First-principles data

At the DFT-r2SCAN level, monoclinic NaSr2LaSe4 (P2/m) (biaxially strained by -0.5% in the (001) plane) shows a lowest zone-center optical phonon frequency (negative if imaginary) of 64.54 cm^-1, an ε_∞ (isotropic average) of 5.119 and a static refractive index n(0) averaged over directions of 2.262.
At the DFT-r2SCAN level, rhombohedral In3Ga2P4Sb (R3m) shows a lowest zone-center optical phonon frequency (negative if imaginary) of 29.87 cm^-1.
According to DFT-HSE06, NiAl3 (C2/m) (remark: doubtful: it relaxed to a cell whose proportions differ from the given one's by over 8%) has a lowest zone-center optical phonon frequency (negative if imaginary) of 121.2 cm^-1.
According to DFT-PBEsol, tetragonal CaPdAlSi2 (I-4m2) has a lowest zone-center optical phonon frequency (negative if imaginary) of 96.96 cm^-1, a ρ_ph(300 K) in the ab plane of 13.09 uOhm cm, a ρ_c (phonon-limited, 300 K) of 17.51 uOhm cm, a dimensionless electron–phonon coupling λ_el-ph of 0.260 and a 300 K electron mean free path of 14.88 nm.
According to rVV10, monoclinic Sr2CdI6 (C2/m) (constrained to the Sr2MgI6 lattice) has a lowest zone-center optical phonon frequency (negative if imaginary) of 13.20 cm^-1.
According to r2SCAN+rVV10, CoC2N2S2 (C2/m) has a lowest zone-center optical phonon frequency (negative if imaginary) of 140.1 cm^-1.
According to SevenNet-l3i5+D3(BJ) (machine-learned potential), Ba2PbF6 (Immm) (+0.8% biaxial strain in the (010) plane) has a lowest zone-center optical phonon frequency (negative if imaginary) of -28.35 cm^-1.
At the PET-MAD-S 1.6 (machine-learned potential) level, wurtzite GaN (P63mc) ((10-10) biaxial strain, ε_∥ = +3%, ε_⊥ = 0) shows a lowest zone-center optical phonon frequency (negative if imaginary) of 141.6 cm^-1.
According to DFT-r2SCAN, rhombohedral Zn2Ga2O5 (R3m) (biaxially strained by +3% in the (10-10) plane) has a lowest zone-center optical phonon frequency (negative if imaginary) of 59.82 cm^-1.
At the DFT-PBEsol level, Zr2Pt2GaBi (I-42d) shows a lowest zone-center optical phonon frequency (negative if imaginary) of 81.91 cm^-1.
According to DFT-PBEsol, orthorhombic HfTi2Si6 (C222) has a lowest zone-center optical phonon frequency (negative if imaginary) of 122.6 cm^-1, a dimensionless electron–phonon coupling λ_el-ph of 0.350 and a 300 K electron mean free path of 8.773 nm.
According to PET-MAD-S 1.6 (machine-learned potential), monoclinic LaNbS4 (P2/c) has a lowest zone-center optical phonon frequency (negative if imaginary) of 66.74 cm^-1.
According to DFT-PBEsol, Nb6Cu3Ag (Amm2) has a lowest zone-center optical phonon frequency (negative if imaginary) of 59.09 cm^-1.
At the DFT-r2SCAN level, BaPbWO6 (P312) (at 2 GPa) shows a lowest zone-center optical phonon frequency (negative if imaginary) of 25.66 cm^-1, an ε_∞ (isotropic average) of 4.557 and a static refractive index n(0) averaged over directions of 2.135.
At the PET-MAD-S 1.6 (machine-learned potential) level, hexagonal Ti4AlSiN2 (P-6m2) shows a lowest zone-center optical phonon frequency (negative if imaginary) of 117.4 cm^-1.
According to DFT-PBEsol, TiMoSi2C4 (P3m1) (at 16 GPa) has a lowest zone-center optical phonon frequency (negative if imaginary) of 58.33 cm^-1.
At the CHGNet 0.3.0 (machine-learned potential) level, A15 V3Sn (biaxially strained by +1% in the (001) plane) shows a lowest zone-center optical phonon frequency (negative if imaginary) of 78.12 cm^-1.
At the DFT-PBEsol level, tetragonal SrRhSn (P4/nmm) (+3% axial strain in the [110] direction) shows a lowest zone-center optical phonon frequency (negative if imaginary) of 71.37 cm^-1.
At the r2SCAN+D3(BJ) level, beta-As2Te3 (R-3m) (biaxially strained by +0.8% in the (0001) plane) shows a lowest zone-center optical phonon frequency (negative if imaginary) of -35.50 cm^-1.
At the DFT-HSE06 level, Mn2Ge (P63/mmc) (remark: doubtful) shows a lowest zone-center optical phonon frequency (negative if imaginary) of 76.17 cm^-1.
At the PET-OMat-S (machine-learned potential) level, HfSeH2 (I4mm) shows a lowest zone-center optical phonon frequency (negative if imaginary) of 158.1 cm^-1.
At the GAM level, tetragonal Ti2Ag (I4/mmm) (-2% axial strain in the [100] direction) shows a lowest zone-center optical phonon frequency (negative if imaginary) of 128.0 cm^-1.
According to DFT-PBEsol, tetragonal SiAs (I4mm) has a lowest zone-center optical phonon frequency (negative if imaginary) of 234.6 cm^-1, a ρ_ph(300 K) in the ab plane of 3.683 uOhm cm, a ρ_c (phonon-limited, 300 K) of 25.32 uOhm cm, a dimensionless electron–phonon coupling λ_el-ph of 0.307 and a 300 K electron mean free path of 22.39 nm.
According to DFT (LDA), orthorhombic GeSSe (I212121) (remark: doubtful: it relaxed to a cell whose proportions differ from the given one's by over 8%) has a lowest zone-center optical phonon frequency (negative if imaginary) of 46.31 cm^-1.